Calculations on UCuSn [P63/mmc] with rVV10 yield a total magnetic moment per atom of 0.9 Bohr magnetons per atom.
With HSE06, we obtain for neutral Ru_Ta in TiTaRu6 [P4/mmm] (32-atom supercell) a density of electronic states g(E) within roughly 0.4 eV on either side of the Fermi level of 0.827 states/eV per atom.
Calculations on Sn2Pt2S6TeSe [Cm] with HSE06+D3(BJ) yield a calculated band gap of 1.0 eV.
Calculations on the P-4m2 AlInAs2(001) [zincblende (100)]/I-42d MgGeAs2(001) heterointerface with HSE06 (remark: not checked against measurements) yield a valence-band offset (AlInAs2 minus MgGeAs2) of -0.04 eV and a conduction-band offset (AlInAs2 minus MgGeAs2) of -0.15 eV.
With r²SCAN, we obtain for SrCoGa4 [Pmma] a ρλ along the worst axis of 26.4 ×10⁻¹⁶ Ω m².
Calculations on the F-43m GaN(110)/Fmmm Rb2P3(001) heterointerface with r2SCAN+rVV10 with HSE06 band edges yield a valence-band offset (GaN minus Rb2P3) of -2.95 eV and a conduction-band offset (GaN minus Rb2P3) of -1.30 eV.
Calculations on Rb3P6N11 [P4132] (600 K) with r²SCAN yield a 3rd-order/2nd-order force ratio in percent for thermal displacements with classical statistics of 17, a percentage of the inverse lifetime of heat-carrying phonons due to four-phonon collisions of 9 and a percentage of κ_lat carried by phonon coherences of 42.
Calculations on InSb-IV [Cmcm] with r2SCAN+rVV10 yield a number of electrons in occupied 5s states per In atom of 1.3, a centre of gravity of the occupied In 5s states with respect to the Fermi energy of -4.99 eV, a number of electrons in occupied 5p states per In atom of 1.7, a number of electrons in occupied 5s states per Sb atom of 1.6, a centre of gravity of the occupied Sb 5s states with respect to the Fermi energy of -9.17 eV and a number of electrons in occupied 5p states per Sb atom of 3.3.
With HSE06, we obtain for wurtzite-stannite copper zinc tin sulphide a static dielectric constant ε0 of 9.
Calculations on Sr3Mg4Pd4 [Immm] with r²SCAN yield a σ_abs/V for a small spherical nanoparticle in water at λ = 400–700 nm of 30 μm²/μm³ and a σ_abs/V for a small spherical nanoparticle in water at λ = 700–1350 nm of 4.9 μm²/μm³.
Calculations on Ba2MnGaTe5 [Cmc21] with r2SCAN+rVV10 yield a dNN(Ga–Te) of 2.58 Å, a dNN(Mn–Te) of 2.72 Å and a dNN(Ba–Te) of 3.40 Å.
With r²SCAN, we obtain for Sr4Rh9Ga5 [R-3m] a number of electrons in occupied 4d states per Rh atom of 8.5, a centre of gravity of the occupied Rh 4d states with respect to the Fermi energy of -1.98 eV, a number of electrons in occupied 4s states per Ga atom of 1.2, a centre of gravity of the occupied Ga 4s states with respect to the Fermi energy of -6.78 eV, a number of electrons in occupied 4p states per Ga atom of 2.1 and a centre of gravity of the occupied Ga 4p states with respect to the Fermi energy of -3.02 eV.